Calculated properties

- LN-type zinc metatitanate, Mn(Ti) center, 1 in 8: RS-DDH calculated width of the largest electronic gap close to EF 3.664 eV, calculated electronic gap between occupied and empty levels 3.664 eV, total spin magnetic moment of the cell 3 μ_B, maximum atom-resolved spin moment 2.702 μ_B [experiment: undoped ZnTiO3 (R-3): band gap 3.1 eV]